{"formula": "BaGaBi2", "sg": "I4/mmm", "xc": "r²SCAN+rVV10", "unit-cell volume [Å³]": 523.5, "number of atoms in the cell": 16, "volume per atom [Å³]": 32.72}